Simulation summary

With r2SCAN, we obtain for chalcopyrite ZnSiAs2 (I-42d) a unit-cell volume (Z = 4) of 343.4 Å³ and a volume per atom of 21.46 Å³.
With PBE, we obtain for InLi (Pm-3m, no. 221) a unit-cell volume of 39.18 Å³, a number of atoms in the cell of 2 and a volume per atom of 19.59 Å³.
With r²SCAN+rVV10, we obtain for Na2SnGeSe4 (P2/m) a unit-cell volume of 187.3 Å³ and a number of formula units Z of 1.
Calculations on Ni2PdTa3 (P4/mmm, no. 123) with MACE-MPA-0 (machine-learned potential) yield a unit-cell volume of 89.78 Å³ and a number of atoms in the cell of 6.
Calculations on HfO16Ti4V6 (R-3m, no. 166) with r²SCAN+U yield a unit-cell volume (hexagonal axes, 81 atoms) of 937.2 Å³.
With PBEsol+D3(BJ), we obtain for CuAl (P4/mmm) a unit-cell volume (2 atoms) of 25.00 Å³ and a volume per atom of 12.50 Å³.
Calculations on HfN2Sc (Pmmn, no. 59) with r2SCAN yield a unit-cell volume of 91.52 Å³ and a number of atoms in the cell of 8.
Calculations on Ga3Pu (P63/mmc, no. 194) with r2SCAN yield a unit-cell volume of 155.9 Å³ and a number of atoms in the cell of 8.
With SevenNet-l3i5 (machine-learned potential), we obtain for CRe2SiY (Cmcm, no. 63) a unit-cell volume (20 atoms) of 315.4 Å³ and a volume per atom of 15.77 Å³.
Calculations on Nb4CN3 (Pm-3m) with r2SCAN yield a unit-cell volume of 86.85 Å³ and a number of formula units Z of 1.
With r2SCAN, we obtain for Zr6In4C3H2 (R3m) a unit-cell volume (hexagonal axes, Z = 3) of 753.8 Å³.
With PET-OMat-S (machine-learned potential), we obtain for Cd4SSe3 (Cm, no. 8) a unit-cell volume of 463.1 Å³, a number of formula units Z of 2 and a volume per atom of 28.94 Å³.
With PBE, we obtain for AlGa2InP4 (C2, no. 5) a unit-cell volume of 720.1 Å³ and a number of formula units Z of 4.
Calculations on AsMg3P (Pmm2, no. 25) with PBEsol yield a unit-cell volume (5 atoms) of 113.7 Å³.
Calculations on Ag3O4 (trisilver tetroxide) (P21/c, no. 14) with r2SCAN yield a unit-cell volume (14 atoms) of 182.8 Å³.
With PBEsol, we obtain for K2TeO4 (potassium tellurate(VI)) (I4/mmm, no. 139) a unit-cell volume of 211.0 Å³ and a number of formula units Z of 2.